Computed values

Compound  Space group  System  Theory  Remark  Result
LiPdP  F-43m, no. 216  -  DFT (PBEsol)  -  B0 104 GPa
NiSbO₂  C222₁, no. 20  -  DFT (PBEsol)  -  B0 85 GPa
HfTe2  R-3m  sheet, 3 layers  r2SCAN+D3(BJ)  -  cleaving energy 0.33 J m-2
Na2AmF6  P-1  -  DFT (r2SCAN)  -  net spin moment 0.56 Bohr magnetons per atom
amorphous Al50Hf36Ta14 oxide  -  -  r2SCAN+rVV10  a learned potential made the glass  mass density ρm 6.588 g/cm3; Young's modulus 141 GPa; ⟨CN_cation⟩ 5.35; mean bond distance 1.959 Å; ΔEf -3.38 eV per atom
Pt₃CrTe₈  C2/m, no. 12  -  r2SCAN+rVV10  -  unsigned on-site spin magnetic moment (Cr, w/ SOC) 3.03 μ_B
CsScV₂S₇  C2, no. 5  -  r2SCAN+rVV10  -  m*_DOS (electrons) 3.2 m0; effective density of states in the conduction band at 300 K 1.4e+20 cm^-3; energy difference between the first and second conduction bands 0.08 eV; hole effective mass mp* 2.0 m0; hole density-of-states effective mass 1.9 m0; Nv at 300 K 6.6e+19 cm^-3
Pca21 HfO2(210) on P-6m2 WN(0001)  -  -  r2SCAN+rVV10  this method missed its lab check  film-normal component of the film material's bulk static dielectric tensor 19.4; electronic contribution to the film material's bulk dielectric constant along the normal 4.71